Computed values

## BeCN2 [No. 36]
r²SCAN results
shear modulus: 100 GPa
Young's modulus: 256 GPa

## ScPdPt2 [No. 123]
r²SCAN results
shear modulus: 82.3 GPa
Young's modulus: 217 GPa
Poisson ratio: 0.32
density: 14.3 g/cm³
hydrostatic bulk modulus: 197 GPa
universal anisotropy index: 0.47

## Rb3GaSb2 [No. 72]
r2SCAN+rVV10 results
shear modulus: 8.3 GPa
Young's modulus: 20.9 GPa
Poisson ratio: 0.26
density: 3.90 g/cm³
hydrostatic bulk modulus: 14.2 GPa
universal anisotropy index: 0.54

## ZrNiPtIn [No. 216]
r²SCAN results
shear modulus: 36.2 GPa
Young's modulus: 101 GPa
Poisson ratio: 0.40
density: 11.3 g/cm³
hydrostatic bulk modulus: 164 GPa
universal anisotropy index: 2.0

## MgAg7 [Fm-3m]
r²SCAN results
shear modulus: 26.9 GPa
Young's modulus: 73.7 GPa
Poisson ratio: 0.37
density: 9.31 g/cm³
hydrostatic bulk modulus: 95.4 GPa
universal anisotropy index: 2.1

## AuScTe2 [No. 14]
r2SCAN+rVV10 results
shear modulus: 12.5 GPa
Young's modulus: 32.2 GPa
Poisson ratio: 0.29
density: 7.27 g/cm³
hydrostatic bulk modulus: 23.0 GPa
universal anisotropy index: 9.0

## Cu6TaVSe8 [No. 115]
r²SCAN results
shear modulus: 24.1 GPa
Young's modulus: 59.8 GPa
Poisson ratio: 0.24
density: 5.82 g/cm³
hydrostatic bulk modulus: 38.9 GPa
universal anisotropy index: 0.22

## Sc6Sb2As3Te [No. 12]
r²SCAN results
shear modulus: 51.8 GPa
Young's modulus: 128 GPa
Poisson ratio: 0.24
density: 5.24 g/cm³
hydrostatic bulk modulus: 80.5 GPa
universal anisotropy index: 0.49